DFT results

Calculations on orthorhombic Pb₄Pt₂Sb₂O₁₃ (space group Imm2) with r2SCAN with spin–orbit coupling yield a valence-band spin splitting of 0.00 meV and a conduction-band spin splitting of 0.00 meV.
With r2SCAN with spin–orbit coupling, we obtain for monoclinic SrZnAs₂O₇ (space group P2₁/c) a valence-band spin splitting of 0.00 meV, a coefficient α of the SOC-induced valence-band spin splitting of 0.00 eV Å, a conduction-band spin splitting of 0.00 meV and a spin-splitting coefficient α for conduction electrons of 0.00 eV Å.
Calculations on monoclinic C₈H₇BrN₂ (space group P2₁/c) with r2SCAN with spin–orbit coupling yield a valence-band spin splitting of 0.00 meV, a coefficient α of the SOC-induced valence-band spin splitting of 0.00 eV Å, a conduction-band spin splitting of 0.00 meV and a spin-splitting coefficient α for conduction electrons of 0.00 eV Å.
Calculations on SrSeO4 (space group I41/amd) with r2SCAN with spin–orbit coupling yield a valence-band spin splitting of 0.00 meV, a coefficient α of the SOC-induced valence-band spin splitting of 0.00 eV Å, a conduction-band spin splitting of 0.00 meV and a spin-splitting coefficient α for conduction electrons of 0.00 eV Å.
With r2SCAN with spin–orbit coupling, we obtain for FrRbTeF6 (space group P3) a valence-band spin splitting of 4 meV, a conduction-band spin splitting of 160 meV and a spin-splitting coefficient α for conduction electrons of 0.51 eV Å.
Calculations on orthorhombic Rb₂MgBr₃Cl (space group Immm) with r2SCAN with spin–orbit coupling yield a valence-band spin splitting of 0.00 meV, a coefficient α of the SOC-induced valence-band spin splitting of 0.00 eV Å, a conduction-band spin splitting of 0.00 meV and a spin-splitting coefficient α for conduction electrons of 0.00 eV Å.
With r2SCAN with spin–orbit coupling, we obtain for rhombohedral cesium potassium mercury antimonide Cs₂K₂HgSb₂ (space group R-3m) a valence-band spin splitting of 0.00 meV, a coefficient α of the SOC-induced valence-band spin splitting of 0.00 eV Å, a conduction-band spin splitting of 0.00 meV and a spin-splitting coefficient α for conduction electrons of 0.00 eV Å.
With r2SCAN with spin–orbit coupling, we obtain for Cs4Cd2PbSn (space group Amm2) a valence-band spin splitting of 14 meV, a coefficient α of the SOC-induced valence-band spin splitting of 0.34 eV Å, a conduction-band spin splitting of 15 meV and a spin-splitting coefficient α for conduction electrons of 0.34 eV Å.